Simulation summary

| compound | space group | case | method | result |
|---|---|---|---|---|
| ZrTi4S8 | R-3m | - | DFT (r2SCAN) | states at the Fermi level 0.53 per eV per atom |
| NaH4F5 | I4_1/a | - | DFT (r2SCAN) | mean electron mass 0.63 m_e |
| Ba3Ac2UAs6 | C2/m | - | r2SCAN+rVV10 | energy of formation -1.4 eV/atom |
| RbIrO4 | C2/c | - | DFT (r2SCAN) | mean electron mass 11.00 m_e |
| MnV4Se8 | F-43m | - | DFT (r2SCAN) | field gradient Vzz (Mn) 0.00 ×10²¹ V/m²; field gradient Vzz (V) -0.21 ×10²¹ V/m²; field gradient's asymmetry (V) 0.00; quadrupole coupling size (V) 0.265 MHz; highest NQR line (V) 0.057 MHz |
| PrNdNb2O8 | I-4 | - | DFT (r2SCAN) | nearest neighbours (Nb–O) 1.87 Å; nearest neighbours (Nd–O) 2.46 Å; nearest neighbours (Pr–O) 2.47 Å |
| monoclinic HfO2 | P21/c | interstitial Ta | r2SCAN with HSE06 band edges | transition level above valence band (+5/+4) 2.14 eV; transition level below conduction band (+5/+4) 3.55 eV; transition level above valence band (+4/+3) 2.96 eV; transition level below conduction band (+4/+3) 2.72 eV; transition level above valence band (+3/+2) 3.23 eV; transition level below conduction band (+3/+2) 2.45 eV |
| C26H16N8O2 | P-1 | - | r2SCAN+rVV10 | elastic constant (C45) 1.1 GPa; elastic constant (C46) 0.2 GPa; elastic constant (C56) 5.8 GPa |